At the DFT-HSE06 level, KBaMnCl5 (C2/c) shows a calculated direct gap Eg^dir of 5.56 eV.